- Ge8 Si3 Sn1 (space group P3m1): GFN1-xTB (tight binding) cell volume 292.3 Å³, number of formula units Z 1
- Dy3 Sb2 Te1 (space group Immm): r²SCAN+rVV10 cell volume (Z = 2) 349.1 Å³, volume per atom 29.09 Å³
- In7 Pd3 (space group Im-3m): PET-OMat-S (machine-learned potential) cell volume (40 atoms) 891.4 Å³
- Au1 Os1 Sc2 (space group P4/mmm): HSEsol cell volume 69.73 Å³, number of atoms in the cell 4, volume per atom 17.43 Å³
- Sn2TiGeS4Se4 (space group C2): DFT-LDA (remark: doubtful: it relaxed to a cell whose proportions differ from the given one's by over 8%) cell volume (24 atoms) 607.4 Å³, volume per atom 25.31 Å³
- K1 Li3 Pa2 S6 (space group C2/m): r2SCAN meta-GGA cell volume 585.6 Å³, number of atoms in the cell 24
- Ga3 In5 S1 Se7 (space group P3m1): rev-vdW-DF2 cell volume 442.4 Å³, number of formula units Z 1, volume per atom 27.65 Å³
- Ca2AuNi2 (space group Immm): r²SCAN+rVV10 cell volume 189.3 Å³, number of formula units Z 2, volume per atom 18.93 Å³
- MnGa2O4 (space group Imma): r²SCAN+U cell volume (Z = 4) 299.0 Å³
- La2MgZnN (space group P4/mmm): SevenNet-l3i5 (machine-learned potential) cell volume 114.1 Å³, number of atoms in the cell 5
- Fe2 Pb3 V1 (space group Cmmm): PET-OMat-S (machine-learned potential) cell volume (Z = 2) 248.3 Å³, volume per atom 20.69 Å³
- C14H4Br6N4 (space group P-1): PET-MAD-S 1.6+D3(BJ) (machine-learned potential) cell volume (28 atoms) 422.9 Å³
- zinc-blende InP (space group F-43m): PET-OMat-S+D3(BJ) (machine-learned potential) cell volume (8 atoms) 204.5 Å³